Computed values

We ran MACE-MPA-0 (machine-learned potential) on AlMoPtTiW$_4$ [Pm] and found that its unit cell volume is 125.4 Å³, its number of formula units Z is 1 and its volume per atom is 15.68 Å³.